r²SCAN+rVV10 predicts that Al2CO5 (P2) has a cell volume (80 atoms) of 831.2 Å³.